formula & symmetry & case & functional & result \\
\hline
Sr$_{2}$Zn$_{2}$As$_{3}$ (strontium zinc arsenide) & C2/m, no. 12 & N replacing As, site 4i at 0.11 0 0.96, in the growth that favours it most & r²SCAN with HSE06 band edges & formation energy with Fermi level in mid gap 2.62 eV \\
cubic CsSnBr3 & Pm-3m & - & r²SCAN+rVV10 & field gradient Vzz (Cs) 0.00 ×10²¹ V/m²; field gradient Vzz (Sn) 0.00 ×10²¹ V/m²; field gradient Vzz (Br) 22.9 ×10²¹ V/m²; field gradient's asymmetry (Br) 0.00; quadrupole coupling size (Br) 171 MHz; highest NQR line (Br) 85.4 MHz \\
Ag2MgSiS4 & I-4 & ion: Ag, by: vacancy, directions: 3 & HSE06 (on a learned potential's structures, which DFT didn't relax again where its forces were small, with any size correction from that potential's own relaxations, and in HSE06's lattice) & migration barrier for Ag by vacancies in all three directions, by HSE06 0.409 eV \\
Sr$_{3}$PtP$_{4}$ (strontium platinum phosphide) & Immm, no. 71 & - & r2SCAN & interband ε2 (3 eV) 6.9; interband ε2 (5 eV) 9.5 \\
C$_{11}$H$_{12}$CuMoN$_{2}$O$_{9}$P$_{2}$ & P$\bar{1}$, no. 2 & - & r²SCAN+rVV10 & mean Bader basin volume (O) 16.1 Å³ \\
Sc6O & P-31m & -3.6% biaxial strain in the (0001) plane, other dimensions held & MS1 & calculated band gap 0.00 eV \\
MoS$_{6}$Se$_{2}$W$_{3}$ & P3m1, no. 156 & - & r²SCAN+rVV10 & nearest neighbours (Mo–S) 2.41 Å; nearest neighbours (W–S) 2.41 Å; nearest neighbours (W–Se) 2.51 Å \\
intermetallic RuPd$_{3}$Pt$_{4}$ & I4/mmm, no. 139 & - & r2SCAN & calculated band gap 0.00 eV \\